{"formula": "monoclinic C3H10NI", "sg": "P21/m", "xc": "r2SCAN+rVV10", "formation energy [eV per atom]": -0.24}
{"formula": "cubic antiperovskite Ca3BiN", "xc": "HSE06", "calculated least direct gap [eV]": 1.05}
{"formula": "monoclinic MgCd2Cl6", "sg": "C2/m", "xc": "r2SCAN+rVV10", "calculated band gap [eV]": 4.41}
{"formula": "GdTi0.375V0.625O3", "sg": "Pnma", "case": "random alloy", "xc": "HSE06", "calculated band gap [eV]": 1.02}
{"formula": "Zn2MoO4(SeO3)", "sg": "P21", "xc": "r2SCAN", "energy above hull [meV/atom]": 0.0, "cohesive energy [eV/atom]": 4.44, "density [g/cm³]": 4.53, "measured": "density 4.545 g/cm³ (monoclinic, X-ray density)"}
{"formula": "Ba2GaNbO6", "sg": "Fm-3m", "case": "at 600 K", "xc": "r2SCAN", "lattice thermal conductivity [W/(m K)]": 3.8, "isotopically pure lattice thermal conductivity [W/(m K)]": 3.8, "lattice thermal conductivity in 100 nm grains [W/(m K)]": 3.1, "lattice thermal diffusivity [mm²/s]": 1.3, "isochoric heat capacity [MJ/(m³ K)]": 2.98, "heat capacity weighted anharmonic linewidth percent of frequency": 5.8}
{"formula": "hexagonal GaHfTa2N2", "sg": "P63/mmc", "xc": "r2SCAN", "quadrupole coupling size (Hf) [MHz]": 83.0, "highest NQR line (Hf) [MHz]": 17.8, "field gradient Vzz (Ta) [×10²¹ V/m²]": 6.98, "field gradient's asymmetry (Ta)": 0.00, "quadrupole coupling size (Ta) [MHz]": 535, "highest NQR line (Ta) [MHz]": 115}
{"formula": "monoclinic SrPd3Bi2(20-1) surface", "sg": "C2/m", "xc": "r2SCAN", "work function [eV]": 2.88}
{"formula": "orthorhombic BaSrPb2Br8", "sg": "Pmmm", "xc": "r2SCAN shifted to the HSE06 gap + SOC", "refractive index at long wavelengths": 2.08, "electronic permittivity": 4.33, "refractive index at 589 nm": 2.19, "birefringence at long wavelengths": 0.008, "birefringence at 589 nm": 0.013, "Abbe number": 13}
{"formula": "tetragonal Pt6GaAl", "sg": "P4/mmm", "xc": "r2SCAN", "electrons per atom (filled shells, Pt 5d)": 8.9, "band centre from the Fermi level (filled shells, Pt 5d) [eV]": -3.53, "electrons per atom (filled shells, Ga 4s)": 1.3, "band centre from the Fermi level (filled shells, Ga 4s) [eV]": -6.56, "electrons per atom (filled shells, Ga 4p)": 2.1, "band centre from the Fermi level (filled shells, Ga 4p) [eV]": -4.91}
{"formula": "rutile-type ZrO2", "sg": "P42/mnm", "xc": "PBEsol", "shear modulus [GPa]": 95, "Young's modulus [GPa]": 247, "measured": "ZrO2 (monoclinic, P21/c): shear modulus 97 GPa (polycrystal, extrapolated to zero porosity); ZrO2 (phase not stated): Young's modulus 190 GPa (298 K)"}
{"formula": "Y2Ni2GeSi", "sg": "P-6m2", "xc": "r2SCAN", "remark": "doubtful: it relaxed to a cell whose proportions differ from the given one's by over 8%", "lowest optical phonon at the zone centre (negative if imaginary) [cm⁻¹]": 83.55}
{"formula": "tetragonal AgCuZnSiTe4", "sg": "I-4", "xc": "r2SCAN + SOC", "remark": "The undoped crystal's own electrons and holes change the coefficient by 10 μV/K or more up to 10¹⁹ per cm³ at 600 K and up to 10¹⁹ at 900 K, and the second set's often at heavier doping and lower temperature too. Those values, of which some even have their sign reversed, hang on the gap, and on giving electrons and holes the same relaxation time. r2SCAN usually makes a gap too narrow. HSE06 gives these bands a gap of 0.79 eV", "undoped Seebeck coefficient (a, 300 K) [μV/K]": -254, "undoped Seebeck coefficient (a, 600 K) [μV/K]": -181, "undoped Seebeck coefficient (a, 900 K) [μV/K]": -134, "undoped Seebeck coefficient (c, 300 K) [μV/K]": -290, "undoped Seebeck coefficient (c, 600 K) [μV/K]": -123, "undoped Seebeck coefficient (c, 900 K) [μV/K]": -59}
{"formula": "tetragonal Nb6WPd", "sg": "I4/mmm", "xc": "MACE-MPA-0 (machine-learned potential)", "remark": "without LO-TO splitting", "highest zone-center phonon frequency [cm⁻¹]": 218}
{"formula": "cubic V6RhAu", "sg": "Pm-3", "xc": "r2SCAN", "field gradient Vzz (V) [×10²¹ V/m²]": -1.56, "field gradient's asymmetry (V)": 0.04, "quadrupole coupling size (V) [MHz]": 1.96, "highest NQR line (V) [MHz]": 0.420, "field gradient Vzz (Rh) [×10²¹ V/m²]": 0.69, "field gradient's asymmetry (Rh)": 0.43}
{"formula": "triclinic BaV3(BO3)4", "sg": "P1", "xc": "PBEsol+U", "remark": "signs depend on the cell's orientation", "piezoelectric strain coefficient (d31) [pC/N]": 0.6, "piezoelectric strain coefficient (d32) [pC/N]": 0.0, "piezoelectric strain coefficient (d33) [pC/N]": -3.8, "piezoelectric strain coefficient (d34) [pC/N]": 7.7, "piezoelectric strain coefficient (d35) [pC/N]": -10.4, "piezoelectric strain coefficient (d36) [pC/N]": -3.1}
{"formula": "monoclinic Y3VO5(OH)3", "sg": "P21/m", "xc": "r2SCAN+U", "formation energy [eV per atom]": -2.89}
{"formula": "monoclinic CsHSO4", "case": "electrons", "xc": "HSE06 + SOC", "Seebeck coefficient at 900 K (doping 1e+18 per cm³) [μV/K]": -544, "Seebeck coefficient at 900 K (doping 1e+19 per cm³) [μV/K]": -348, "Seebeck coefficient at 900 K (doping 1e+20 per cm³) [μV/K]": -164}
{"formula": "orthorhombic BaNb2O4", "sg": "Pbcm", "case": "holes", "xc": "r2SCAN + SOC", "remark": "The undoped crystal's own electrons and holes change the coefficient by 10 μV/K or more up to 10¹⁸ per cm³ at 900 K, and the second set's often at heavier doping and lower temperature too. Those values hang on the gap, and on giving electrons and holes the same relaxation time. r2SCAN usually makes a gap too narrow", "Seebeck coefficient at 300 K (doping 1e+18 per cm³) [μV/K]": 422, "Seebeck coefficient at 300 K (doping 1e+19 per cm³) [μV/K]": 230, "Seebeck coefficient at 300 K (doping 1e+20 per cm³) [μV/K]": 82, "Seebeck coefficient at 300 K (doping 1e+21 per cm³) [μV/K]": 25}
{"formula": "cubic Y2O3", "sg": "Ia-3", "case": "N–N complex (N_O–N_O)", "xc": "HSE06", "remark": "N_O–N_O(+4) may not be converged; the host may rearrange around N_O–N_O(+4)", "binding energy (positive if they attract) (N_O(+2) + N_O(+2) → N_O–N_O(+4)) [eV]": 2.92}
{"formula": "Ca2GaBi4", "sg": "I4/mmm", "xc": "r2SCAN+rVV10", "unscreened plasma energy of free electrons [eV]": 6.13, "least unscreened plasma energy over polarisations [eV]": 2.97, "lowest plasmon [eV]": 12.38, "plasmonic quality −ε1/ε2 at 633 nm": 0.94, "sunlight absorbed by an opaque piece [%]": 26, "daylight through a 10 nm film [%]": 29}
{"formula": "CaAlF5", "sg": "P21/c", "case": "holes", "xc": "HSE06 + SOC", "remark": "The holes are so heavy that they may hop rather than move in bands, which the calculation assumes", "highest power factor over relaxation time (300 K) [×10¹⁰ W/(m K² s)]": 7.8, "highest power factor over relaxation time (600 K) [×10¹⁰ W/(m K² s)]": 7.3, "highest power factor over relaxation time (900 K) [×10¹⁰ W/(m K² s)]": 5.9}
{"formula": "cubic Pd2CuSn", "sg": "Fm-3m", "xc": "r2SCAN", "reflectance (450 nm) [%]": 32, "reflectance (550 nm) [%]": 52, "reflectance (633 nm) [%]": 60, "reflectance (650 nm) [%]": 61}
{"formula": "trigonal ScNiB3", "sg": "P3m1", "xc": "r2SCAN", "volume [Å³ per atom]": 9.3}